{"compound": "Ir2 W1", "space_group": "C2/m", "method": "HSE06", "cell volume V (Z = 4) [Å³]": 174.0}
{"compound": "Cd6 Gd1 Pd2", "space_group": "R-3", "method": "PBE", "cell volume V (hexagonal axes, 27 atoms) [Å³]": 573.5, "volume per atom [Å³]": 21.24}
{"compound": "Ca1 Cd1 Ni5 Zn5", "space_group": "P3m1", "method": "RPBE", "cell volume V [Å³]": 182.8, "number of atoms in the cell": 12}
{"compound": "Cr1 Na1 Po2", "space_group": "P-3m1", "method": "r2SCAN+rVV10", "cell volume V [Å³]": 113.4, "number of atoms in the cell": 4}